DFT results

N12 predicts that the point defect Ti<sub>Hf</sub> (10-fold site) in Hf<sub>3</sub>Te<sub>2</sub> in I4/mmm, no. 139 (3.7% Ti) has a density of states within about 0.4 eV of the Fermi level of 0.598 states/eV per atom.
r2SCAN gives the point defect Au<sub>Ni</sub> (site 3 of 4) in CoPdNi in P3m1, no. 156 (25% Au) a density of states within about 0.4 eV of the Fermi level of 0.955 states/eV per atom, a spin polarisation near the Fermi level of -62.42 %, a net spin moment of the cell of 10.95 μB and a largest spin moment on one atom of 2.072 μB.
WC gives Ba substituting for Nb in Nb in Im-3m (3.12% Ba) a density of states within about 0.4 eV of the Fermi level of 1.382 states/eV per atom.
HSE06 gives PtSe in P6<sub>3</sub>/mmc, no. 194 a density of states within about 0.4 eV of the Fermi level of 0.442 states/eV per atom.